Simulation summary

A Sb<sub>Hf</sub> center in glassy Al<sub>2</sub>HfO<sub>5</sub> (site-averaged) was studied in r2SCAN meta-GGA (remark: the same calculation in HSE06 failed its lab check; a learned potential made the glass), where its trap level E<sub>t</sub> − E<sub>v</sub> (0/+1) equals 2.30 eV, its trap level E<sub>t</sub> − E<sub>v</sub> (-1/0) equals 1.77 eV and its trap level E<sub>t</sub> − E<sub>v</sub> (-1/+1) equals 2.03 eV.
A V<sub>Te</sub> center in wurtzite BeTe (P6<sub>3</sub>mc, no. 186) was studied in DD-RSH-CAM (remark: further charges may be stable), where its trap level E<sub>t</sub> − E<sub>v</sub> (+1/+2) equals 1.33 eV, its trap depth E<sub>c</sub> − E<sub>t</sub> (+1/+2) equals 1.82 eV, its trap level E<sub>t</sub> − E<sub>v</sub> (0/+1) equals 1.46 eV, its trap depth E<sub>c</sub> − E<sub>t</sub> (0/+1) equals 1.69 eV, its trap level E<sub>t</sub> − E<sub>v</sub> (-2/0) equals 2.16 eV and its trap depth E<sub>c</sub> − E<sub>t</sub> (-2/0) equals 0.99 eV.
Cl on O's site next to Li on Ga's site in beta-Ga2O3 (C2/m) was studied in PBE0 (remark: the host may rearrange around Cl_O–Li_Ga(+2)), where its trap level E<sub>t</sub> − E<sub>v</sub> (+1/+2) equals 1.03 eV.
Within HSE06 hybrid DFT, K on Ba's site in BaYAgTe3 (Cmcm) is found to have a trap level E<sub>t</sub> − E<sub>v</sub> (-1/0) of 0.02 eV and a trap depth E<sub>c</sub> − E<sub>t</sub> (-1/0) of 1.34 eV.